Q: What does r2SCAN meta-GGA give for MgCo3Ga2 [P4/mmm]?
A: The states at the Fermi level per eV per atom of its element (Co 3d) is 0.57, the states at the Fermi level per eV per atom of its element (Ga 4s) is 0.008 and the states at the Fermi level per eV per atom of its element (Ga 4p) is 0.10.

Q: What does r2SCAN meta-GGA give for La2Mg4FePt [Amm2]?
A: The states at the Fermi level per eV per atom of its element (La 5d) is 0.83, the states at the Fermi level per eV per atom of its element (La 4f) is 0.099, the states at the Fermi level per eV per atom of its element (Fe 3d) is 0.61 and the states at the Fermi level per eV per atom of its element (Pt 5d) is 0.12.

Q: What does r2SCAN meta-GGA give for TaRuGa [P-62m]?
A: The states at the Fermi level per eV per atom of its element (Ta 5d) is 0.37, the states at the Fermi level per eV per atom of its element (Ru 4d) is 0.25, the states at the Fermi level per eV per atom of its element (Ga 4s) is 0.012 and the states at the Fermi level per eV per atom of its element (Ga 4p) is 0.12.

Task: estimate the r2SCAN meta-GGA result for Li2ZnSi [P63/mmc].
Answer: states at the Fermi level per eV per atom of its element (Zn 3d) 0.009 and states at the Fermi level per eV per atom of its element (Si 3p) 0.22

Q: What does r2SCAN meta-GGA give for Ta5Ru6Rh [Immm]?
A: The states at the Fermi level per eV per atom of its element (Ta 5d) is 0.38, the states at the Fermi level per eV per atom of its element (Ru 4d) is 0.43 and the states at the Fermi level per eV per atom of its element (Rh 4d) is 0.74.

Task: estimate the r2SCAN meta-GGA result for Sr2Cu5Si3 [Ibam].
Answer: states at the Fermi level per eV per atom of its element (Sr 4d) 0.42, states at the Fermi level per eV per atom of its element (Cu 3d) 0.12 and states at the Fermi level per eV per atom of its element (Si 3p) 0.51

Q: What does r2SCAN meta-GGA give for Er3Ru2Ge3 [Cmcm]?
A: The states at the Fermi level per eV per atom of its element (Er 5d) is 0.37, the states at the Fermi level per eV per atom of its element (Ru 4d) is 0.49, the states at the Fermi level per eV per atom of its element (Ge 4s) is 0.018 and the states at the Fermi level per eV per atom of its element (Ge 4p) is 0.18.

Task: estimate the r2SCAN meta-GGA result for ScCuGa2 [Pnma].
Answer: states at the Fermi level per eV per atom of its element (Sc 3d) 0.80, states at the Fermi level per eV per atom of its element (Cu 3d) 0.091, states at the Fermi level per eV per atom of its element (Ga 4s) 0.030 and states at the Fermi level per eV per atom of its element (Ga 4p) 0.19